Simulation summary

Crystal, Space group, System, Functional, Result, experiment
GaS, "Pnnm, orthorhombic", -, r2SCAN meta-GGA, Vzz(Ga) -8.35 ×10²¹ V/m²; asymmetry parameter η of the Ga EFG tensor 0.14; magnitude of CQ(Ga) 34.5 MHz; highest Ga NQR frequency 17.3 MHz; Vzz(S) -11.4 ×10²¹ V/m²; asymmetry parameter η of the S EFG tensor 0.19, -
bixbyite Dy2O3, -, "Ga_Dy center, Wyckoff position 8a (0, 0, 0)", r2SCAN with HSE06 band edges, number of unpaired spins in the +2 charge state (4f electrons not counted) 0.00; number of unpaired spins in the +1 charge state (4f electrons not counted) 1; number of unpaired spins in the 0 charge state (4f electrons not counted) 0.00; number of unpaired spins in the -2 charge state (4f electrons not counted) 0.00, -
Y5ScC4, "C2/m, monoclinic", -, r2SCAN meta-GGA, density of states within about 0.4 eV of the Fermi energy 0.349 states/eV per atom; max. Γ phonon freq. (computed cell) 584.1 cm⁻¹; energy relative to the composition-weighted average of Y3C2 and Sc3C2 in their P-3m1 forms 31.39 meV per atom, -
LiIrBi2O6, "R3, rhombohedral", (11-20) in-plane biaxial strain of -2.4%, r2SCAN meta-GGA, lowest zone-center optical phonon frequency (negative if imaginary) 90.80 cm⁻¹, -
BaAu2InSe4, "I222, orthorhombic", -, r2SCAN+rVV10, unscreened free-electron (Drude) plasma energy 2.18 eV; lowest of the three principal unscreened plasma energies 1.90 eV; lowest plasmon frequency 13.42 eV; solar absorptance αs (opaque) 72 %; visible light transmittance of a 10 nm film 59 %; spectral extent of optical hyperbolicity 0.00 eV, -
Rb2CdCr2O8·2H2O, P-1, -, r2SCAN meta-GGA, formation energy -1.7 eV per atom, -
MgFeCrO4, "P4122, tetragonal", T = 600 K, r2SCAN+U, heat-carrier mean free path (median) 58 nm; median heat-carrier speed 4.4 km s⁻¹; median lifetime of the phonons responsible for heat conduction 12 ps, -
LaSbO4, "P21/c, monoclinic", Eu_La center, r2SCAN with HSE06 band edges, free-to-bound emission linewidth at 300 K (hole capture in charge state -1) 0.51 eV, -
Ag2AlInSTe3, "P1, triclinic", -, DFT (PBEsol), CBM effective mass 0.08 m_e, -
"PtSi on Si(110), with interfacial C", -, -, r2SCAN meta-GGA, interfacial energy σ 0.87 J m-2, -
InGa3Sb2As2, P3m1, -, PET-MAD-S 1.6 (machine-learned potential), formation energy -0.3 eV per atom, -
InCl3, "C2/m, monoclinic", -, vdW-DF3-opt2, formation energy -1.3 eV per atom, formation enthalpy = -128.5 kcal/mol (298 K)